Computed values

formula; symmetry; method; remark; net magnetic moment [μB/formula unit]
Ca₃Ga₄O₉; No. 35; DFT (r2SCAN); -; 0.00
BiCuTiO₄; No. 9; r2SCAN+rVV10; -; 0.00
CsSc7Ir6Pt2Al3Te2; Pmmm; DFT (r2SCAN); -; 0.00
Ge₃Te₂Se; No. 164; r2SCAN+rVV10; -; 0.00
RaMnO₂; No. 64; r2SCAN+U; -; 0.00
SrCu₂GeSe₄; No. 40; DFT (r2SCAN); -; 0.00
FeNi₃B₂; No. 42; DFT (PBEsol); -; 1.87
RhBO3; P-62c; DFT (r2SCAN); -; 0.00
Sc2MnNiAu8; I4/mmm; v2-sregTM; another spin order may be lower; 4.06
K₃FeF₆; No. 87; r2SCAN+U; the magnetic order is undecided; 5.0
Rb₂Cu₂TiS₄; No. 132; DFT (r2SCAN); -; 0.00
Ba2MgH6; P-3m1; DFT (r2SCAN); -; 0.00